[PBE] Heusler Co2MnGa (space group Fm-3m): unit cell volume (16 atoms) = 186.1 Å³
[BEEF-vdW] Ca1 O3 Pd1 (space group P63/mmc): unit cell volume (10 atoms) = 132.9 Å³, volume per atom = 13.29 Å³
[r²SCAN] Mo1 O5 Zn2 (space group P212121): unit cell volume (Z = 4) = 437.1 Å³, volume per atom = 13.66 Å³
[r2SCAN+U] Mn2As2O7 (space group C2/c): unit cell volume (44 atoms) = 559.7 Å³, volume per atom = 12.72 Å³
[PBEsol] ZrRuIr6 (space group P4/mmm): unit cell volume (8 atoms) = 116.8 Å³
[r2SCAN+U] Fr3PuF7 (space group Cm): unit cell volume = 545.2 Å³, number of atoms in the cell = 22
[Tersoff (force field)] Ge7 Si1 (space group R3): unit cell volume (hexagonal axes) = 495.0 Å³, number of formula units Z = 3, volume per atom = 20.62 Å³
[r²SCAN] As1 P1 Si1 Zn1 (space group Cc): unit cell volume = 321.8 Å³, number of atoms in the cell = 16
[rVV10] Cd1 Ce1 Cs1 Se3 (space group Cmcm): unit cell volume = 805.0 Å³, number of formula units Z = 4, volume per atom = 33.54 Å³
[vdW-DF2] magnetite (Fe3O4) (space group Fd-3m): unit cell volume (Z = 8) = 623.3 Å³
[r2SCAN+rVV10] Na3 Ta1 Te4 (space group Pmn21): unit cell volume (Z = 2) = 541.9 Å³
[PBEsol] As1 In8 P7 (space group R3): unit cell volume (hexagonal axes, 48 atoms) = 1114 Å³, volume per atom = 23.21 Å³